DFT results

We ran DFT (r2SCAN) on Zr₄C₂BiAs (P6̄m2) and found that its volume is 17.6 Å³ per atom.

When MoCrRhIr (Pmmm) is calculated with r2SCAN + spin-orbit coupling, the orbital moments (spins along b, Cr) is 0.023 μB and the orbital moments (spins along b, Rh) is 0.011 μB.

When NaTl2NbSe4 (I-4) is calculated with hybrid DFT (HSE06), the calculated least direct gap is 2.50 eV, the calculated band gap with spin-orbit coupling is 2.34 eV and the calculated least direct gap with spin-orbit coupling is 2.43 eV.

When K₃Ta₂AsS₁₁ (Cc) is calculated with DFT (r2SCAN), the energy above hull is 0.0 meV/atom, the cohesive energy is 4.15 eV/atom, the density is 3.47 g/cm³ and the formation energy with spin-orbit coupling is -0.980 eV/atom.

When Rb₃UPu₃S₈ (R3̄m) is calculated with r2SCAN+rVV10, the calculated least direct gap is 0.56 eV.

We ran r2SCAN+U+rVV10 on Tl₃MnCl₆ (P1̄) and found that its mean Bader charge (Tl) is 0.86 e, its mean Bader charge (Mn) is 1.46 e and its mean Bader charge (Cl) is -0.67 e.

We ran DFT (r2SCAN) on C40 tantalum digermanide and found that its resistivity times mean free path along worst axis is 19.8 ×10⁻¹⁶ Ω m².

When Re₄O₉Cl₈ (P1̄) is calculated with r2SCAN+rVV10, the nearest neighbours (Re–O) is 1.65 Å and the nearest neighbours (Re–Cl) is 2.20 Å.

When Ra2AsI (R-3m) is calculated with OFR2 (remark: doubtful), the electron effective mass is 0.49 electron masses.

When antifluorite K2PtCl6 (Fm-3m) is calculated with r2SCAN+rVV10, the field gradient Vzz (K) is 0.00 ×10²¹ V/m², the field gradient Vzz (Pt) is 0.00 ×10²¹ V/m², the field gradient Vzz (Cl) is 26.5 ×10²¹ V/m², the field gradient's asymmetry (Cl) is 0.00, the quadrupole coupling size (Cl) is 52.3 MHz and the highest NQR line (Cl) is 26.1 MHz.

We ran an optimally tuned hybrid (PBE-based) on BiCuO2 (P21/m) and found that its tuned share of exact exchange at short range is 24.5 % and its spread of the Wannier function that it's tuned on is 1.26 Å².

We ran r2SCAN + spin-orbit coupling on free holes in wurtz-kesterite Ag₂ZnSiS₄ and found that its highest power factor over relaxation time (with a coefficient of at least 100 microvolt per K, 300 K) is 8.7 ×10¹⁰ W/(m K² s).